Calculated properties

Q: What does r²SCAN, against HSE06's band edges give for the H_i defect in InAlO3 (P63/mmc)?
A: The donor ionization energy is 0.41 eV, the deepest defect energy level (above the VBM or below the CBM, whichever is closer) is 0.41 eV, the acceptor transition level relative to the valence band maximum is 3.64 eV and the formation energy of interstitial H⁺ with the Fermi level at the valence band maximum (H2 gas reference) is -1.36 eV.

Q: What does r²SCAN, against HSE06's band edges give for zinc at a substitutional site in elemental boron (B) (Pnnm, #58)?
A: The donor ionization energy is 1.17 eV, the acceptor transition level relative to the valence band maximum is 1.54 eV and the deepest defect energy level (above the VBM or below the CBM, whichever is closer) is 1.04 eV.

Q: What does r²SCAN, against HSE06's band edges give for Fe on Ga's site in Mg2GaPN4 (Pmn21)?
A: The donor ionization energy is 3.65 eV, the Fe defect level depth (deepest level) is 1.37 eV and the acceptor transition level relative to the valence band maximum is 2.68 eV.

Q: What does r²SCAN, against HSE06's band edges give for the H_i defect in CuHgBe2AlTe5 (C222)?
A: The donor ionization energy is 1.31 eV, the acceptor transition level relative to the valence band maximum is 0.50 eV, the deepest defect energy level (above the VBM or below the CBM, whichever is closer) is 0.50 eV and the formation energy of interstitial H⁺ with the Fermi level at the valence band maximum (H2 gas reference) is 1.26 eV.

Task: estimate the r²SCAN, against HSE06's band edges result for the N_O defect in KDyO2 (R-3m) (remark: 4f levels left out).
Answer: donor ionization energy 4.12 eV, dopant acceptor ionization energy EA − EV 2.42 eV and deepest defect energy level (above the VBM or below the CBM, whichever is closer) 2.42 eV

Q: What does r²SCAN, against HSE06's band edges give for Mn on Zn's site in SrZn2O3 (Pmn21)?
A: The donor ionization energy is 1.38 eV and the deepest defect energy level (above the VBM or below the CBM, whichever is closer) is 1.39 eV.

Task: estimate the a hydrogen-like model (on r²SCAN+rVV10's band mass) result for the Li_i defect in scandium(III) telluride (Fddd) (remark: a hydrogen-like estimate).
Answer: donor ionization energy 0.01 eV and deepest defect energy level (above the VBM or below the CBM, whichever is closer) 0.01 eV

Q: What does r²SCAN, against HSE06's band edges give for interstitial H in Ga3As2P (Cmc21)?
A: The donor ionization energy is 0.87 eV, the acceptor transition level relative to the valence band maximum is 0.79 eV, the deepest defect energy level (above the VBM or below the CBM, whichever is closer) is 0.79 eV and the formation energy of H_i⁺ at the VBM is 1.44 eV.